First-principles data

## InGa4As2Sb3 [I-4m2]
PET-OMAD-S+D3(BJ) (machine-learned potential) results
unit cell volume: 525.9 Å³
number of atoms in the cell: 20

## Ta2Au [P4/nmm]
HSE06 results
unit cell volume: 106.1 Å³
number of formula units Z: 2